Calculated properties

Formula; Symmetry; Functional; Result
LaHgHfAs3 (lanthanum mercury hafnium arsenide); P2_1/m; DFT (PBEsol); "unit cell volume 267.5 Å³; number of formula units Z 2"
LiOSSb; R3m; SevenNet-l3i5 (machine-learned potential); "conventional cell volume (hexagonal axes, Z = 3) 197.8 Å³; volume per atom 16.48 Å³"
Ca3GeS; Imma; DFT-LDA; "cell volume 542.1 Å³; number of atoms in the cell 20; volume per atom 27.11 Å³"
Sn3Ge4 (tin germanide); R-3m; PET-OMAD-S (machine-learned potential); "unit-cell volume (hexagonal axes) 1164 Å³; number of formula units Z 6"
Ti4Rh3Au5; C2/m; r²SCAN+rVV10; unit cell volume (24 atoms) 375.1 Å³
Nb-Mo-Cu-Al compound NbMoCuAl3; P6_3mc; PET-OMat-S (machine-learned potential); "unit-cell volume 177.5 Å³; number of atoms in the cell 12"
rock-salt lead(II) telluride; -; GFN1-xTB (tight binding); "unit-cell volume 241.6 Å³; number of formula units Z 4"
LiPt; Pm-3m; MACE-MPA-0 (machine-learned potential); unit cell volume (Z = 1) 25.70 Å³
α-lead tetrafluorostannate; P4/nmm; rVV10; "unit cell volume 196.9 Å³; number of formula units Z 2"
Ta-V-Ga compound Ta3VGa4; Cm; DFT (r2SCAN); "unit cell volume 252.0 Å³; number of formula units Z 2"
C15 Al2Ca; -; DFT-LDA; cell volume (24 atoms) 482.2 Å³
Ag2Cu2In2TiZr; P-4m2; vdW-DF3-opt2; "unit cell volume 136.9 Å³; number of formula units Z 1"
Sn2TaSe2 (tin tantalum selenide); Fmm2; r²SCAN+rVV10; "unit cell volume 477.2 Å³; number of formula units Z 4"
Hf-Ti-Mn compound HfTiMn4; F-43m; PET-OMat-S (machine-learned potential); "cell volume V 320.0 Å³; number of formula units Z 4"
Mg3HgO4 (magnesium mercury oxide); Pm-3m; r²SCAN+rVV10; "cell volume V (8 atoms) 88.40 Å³; volume per atom 11.05 Å³"
GeMg2N4Si; Pmn2_1; DFT (r2SCAN); unit cell volume (16 atoms) 177.8 Å³